We ran DFT-HSE06 on the Si<sub>N</sub>-Ge<sub>Si</sub> associate in β-Si<sub>3</sub>N<sub>4</sub> (remark: some electrons of Ge_Si–Si_N(-3) may be the host's own; Ge_Si–Si_N can rearrange into a lower defect; shallow levels aren't counted) and found that its lowest stable q is -3 e.
We ran DFT-HSE06 on the W<sub>Hf</sub>-Sr<sub>Hf</sub> associate in ordered Hf<sub>0.5</sub>Zr<sub>0.5</sub>O<sub>2</sub> in Pc (long-range-ordered alloy) (remark: some electrons of Sr_Hf–W_Hf(-6) may be the host's own; Sr_Hf–W_Hf(-6) may not be converged; shallow levels aren't counted) and found that its lowest stable q is -6 e.
We ran DFT-HSE06 on the P<sub>Ge</sub>-Hf<sub>Ge</sub> associate in quartz-type GeO<sub>2</sub> (remark: the host may rearrange around Hf_Ge–P_Ge(-1); shallow levels aren't counted) and found that its lowest stable q is -1 e.
When the V<sub>Ga</sub>-Mg<sub>Ga</sub> associate in GaAs is calculated with DFT-HSE06 (remark: Mg_Ga–v_Ga can rearrange into a lower defect; shallow levels aren't counted), the lowest stable q is -4 e.
We ran DFT-HSE06 on the V<sub>Zn</sub>-Al<sub>Zn</sub> associate in InGaZnO<sub>4</sub> in P2/m (long-range-ordered alloy) (remark: shallow levels aren't counted) and found that its lowest stable q is -1 e.
When the La<sub>Hf</sub>-F<sub>O</sub> associate in HfO<sub>2</sub> in Pca2<sub>1</sub> is calculated with DFT-HSE06 (remark: shallow levels aren't counted), the lowest stable q is -2 e.
We ran DFT-HSE06 on the S<sub>O</sub>-Li<sub>Zn</sub> associate in ZnO (remark: shallow levels aren't counted) and found that its lowest stable q is -1 e.
When the point defect N<sub>O</sub> in zircon-type ZrSiO<sub>4</sub> is calculated with DFT-HSE06 (remark: shallow levels aren't counted), the lowest stable q is -1 e.
We ran DFT-HSE06 on the F<sub>i</sub>-B<sub>Ga</sub> associate in GaN (remark: B_Ga–F_i can rearrange into a lower defect; shallow levels aren't counted) and found that its lowest stable q is -1 e.
We ran DFT-HSE06 on the Y<sub>La</sub>-Sr<sub>La</sub> associate in A-type La<sub>2</sub>O<sub>3</sub> (remark: shallow levels aren't counted) and found that its lowest stable q is -1 e.
When the V<sub>O</sub>-F<sub>O</sub> associate in rutile (TiO<sub>2</sub>) is calculated with DFT-HSE06 (remark: sensitive to the host's soft mode; shallow levels aren't counted), the lowest stable q is 0 e.
When the N<sub>i</sub>-N<sub>i</sub> associate in AlN is calculated with DFT-HSE06 (remark: the host may rearrange around N_i–N_i(-4); N_i–N_i(-4) may not be converged; shallow levels aren't counted), the lowest stable q is -4 e.